{"formula": "cubic Ag2Pd6P", "sg": "Fm-3m", "xc": "DFT-r2SCAN", "volume-normalised absorption cross-section of a small spherical particle in water over 400–700 nm [μm²/μm³]": 21, "volume-normalised absorption cross-section of a small spherical particle in water over 700–1350 nm [μm²/μm³]": 6.0}
{"formula": "tetragonal Zn2Cu9La", "sg": "I41/amd", "xc": "DFT-r2SCAN", "volume-normalised absorption cross-section of a small spherical particle in water over 400–700 nm [μm²/μm³]": 21, "volume-normalised absorption cross-section of a small spherical particle in water over 700–1350 nm [μm²/μm³]": 2.3}
{"formula": "tetragonal Zn3NiBa2Ge4", "sg": "P-4m2", "xc": "DFT-r2SCAN", "volume-normalised absorption cross-section of a small spherical particle in water over 400–700 nm [μm²/μm³]": 19, "volume-normalised absorption cross-section of a small spherical particle in water over 700–1350 nm [μm²/μm³]": 6.9}
{"formula": "orthorhombic Ga6Sc2Ca", "sg": "Immm", "xc": "DFT-r2SCAN", "volume-normalised absorption cross-section of a small spherical particle in water over 400–700 nm [μm²/μm³]": 9.6, "volume-normalised absorption cross-section of a small spherical particle in water over 700–1350 nm [μm²/μm³]": 3.1}